When 2H-silver cobalt oxide is calculated with DFT (PBEsol), the volume of the conventional unit cell (8 atoms) is 85.68 Å³ and the volume per atom is 10.71 Å³.
When Co2MgO6Sr (#15) is calculated with r²SCAN+U, the unit cell volume is 508.0 Å³ and the number of formula units Z is 4.
When CsS2Sc (#160) is calculated with DFT (PBEsol), the unit cell volume (hexagonal axes, Z = 3) is 299.1 Å³ and the volume per atom is 24.93 Å³.
We ran vdW-DF2 on IrRu (#221) (remark: doubtful) and found that its volume of the unit cell is 32.22 Å³, its number of atoms in the cell is 2 and its volume per atom is 16.11 Å³.
We ran r2SCAN meta-GGA on Li2CaPt3 (P6/mmm) and found that its volume of the unit cell is 99.60 Å³ and its number of atoms in the cell is 6.
We ran SevenNet-l3i5 (machine-learned potential) on rock-salt ZnS (Fm-3m) and found that its volume of the unit cell is 134.1 Å³ and its number of formula units Z is 4.
We ran vdW-DF3-opt1 on rock-salt zinc oxide (#225) and found that its unit-cell volume (Z = 4) is 78.14 Å³ and its volume per atom is 9.767 Å³.
When ZrRuCoIn (F-43m) is calculated with HSE06 hybrid DFT, the unit cell volume (Z = 4) is 253.2 Å³.
We ran r²SCAN+D4 on GaSeSi (#166) and found that its unit cell volume (hexagonal axes) is 417.8 Å³ and its number of atoms in the cell is 18.
We ran HSE06+D3 on CdCu2I4 (#121) and found that its unit cell volume (Z = 2) is 434.7 Å³.
We ran PET-OMAD-S (machine-learned potential) on Ge2Si (#156) and found that its cell volume (Z = 4) is 260.7 Å³ and its volume per atom is 21.72 Å³.
When Cu2O10P2Pu (#12) is calculated with r²SCAN+U, the volume of the conventional unit cell (Z = 2) is 391.8 Å³ and the volume per atom is 13.06 Å³.